formula; symmetry; method; result
Ca3Au4Al7; C2/m; r²SCAN; Fermi-level DOS including spin-orbit effects 0.35 per eV per atom
Sr4Pd3Bi8; P-4m2; r2SCAN+rVV10; "absorptive part of the interband relative permittivity at 3 eV 4.8; absorptive part of the interband relative permittivity at 5 eV 6.7"